Simulation summary

r2SCAN+rVV10 and PBEsol+U predicts that CrPSeS3 [C2/m] has an electronic permittivity of 7.86, an ionic permittivity of 1.72, a refractive index of 2.80, a birefringence of 0.866, a reflectance below the gap of 0.225 and an electronic polarisability of 21.3 Å³ per formula unit.
r2SCAN+rVV10 predicts that a cubic ThN(100)/cubic SrO(100) junction has a shortest distance across of 2.55 Å and an interface dipole of 2.19 eV.